Within the study of adsorption in HSE06 (starting from r2SCAN+rVV10's structures), the 1T-ZrSe2(0001) surface in P-3m1 (remark: at this coverage) is found to have an adsorption energy of H by HSE06 of 1.17 eV.